Calculations on a native Rb interstitial (Rb_i) in CsRb2CdH5 (I4/mcm, tetragonal) with r2SCAN with HSE06 band edges yield a no. of unpaired electrons for defect charge +1 of 0.00 and a no. of unpaired electrons for defect charge 0 of 1.
Calculations on K2PtAg3 (R-3m) with DFT (r2SCAN) yield a theoretical density of 7.44 g/cm^3, an energy relative to competing phases of 2 meV per atom, an E_coh of 2.75 eV/atom and a density of states at the Fermi level of 0.25 per eV per atom.
With DFT (r2SCAN), we obtain for Ni4Al3Si (P4/mmm, tetragonal) a resistivity × MFP, worst axis of 11.0 ×10⁻¹⁶ Ω m².
Calculations on BaCa2ZnSe4 (Cmcm, orthorhombic) with r2SCAN+rVV10 yield a bulk modulus of 48 GPa.
Calculations on TlSrSeCl (R3m) with r2SCAN+rVV10 yield a layer height h from lowest to highest nucleus of 4.98 Å, a relaxation strain of the exfoliated layer of -0.3 %, a stacking period per layer in the parent crystal of 7.78 Å and a shortest interlayer contact of 3.71 Å.
With DFT-PBEsol, we obtain for Hf2Zr3Cu (P4/mmm, tetragonal) an atomic volume of 20 Å3/atom.
With DFT (r2SCAN), we obtain for Ra2ScO3Cl (P4/nmm, tetragonal) a Sc-site Vzz of 3.82 ×10²¹ V/m², an electric field gradient asymmetry η at the scandium nucleus of 0.00, a modulus of the scandium nuclear quadrupole coupling e²Qq/h of 20.3 MHz, a highest pure quadrupole resonance frequency of scandium of 4.35 MHz, a Cl-site Vzz of 1.74 ×10²¹ V/m² and an electric field gradient asymmetry η at the chlorine nucleus of 0.00.
With r2SCAN+rVV10 shifted to the HSE06 gap, we obtain for MgGa2Br8 (C2/m) a n(0) of 1.85, a high-frequency dielectric constant ε∞ of 3.43, a n(589 nm) of 1.89, a birefringence Δn at long wavelengths of 0.065, a birefringence at 589 nm of 0.071 and an Abbe number (νd) of 29.
With DFT-PBEsol, we obtain for Cs2HfBr5I (I4mm) a hole eff. mass (directional harmonic avg.) of 0.826 m_e.
With r2SCAN+rVV10 with HSE06 band edges, we obtain for Pt(111) on a KCl(110) substrate an n-type Schottky barrier height of 3.42 eV.
Calculations on Ba4SnGeBi4 (Cm, monoclinic) with DFT (r2SCAN) yield a shortest Bi–X distance (X in the first shell) of 2.801 Å and a longest Bi bond length in the first coordination shell of 2.992 Å.
With r2SCAN with HSE06 band edges, we obtain for a native Ca interstitial (Ca_i) in Ca2SnO4 (Pbam, orthorhombic) (growth conditions most conducive to defect formation) (remark: further charges may be stable) a formation energy (EF = Eg/2) of 2.49 eV.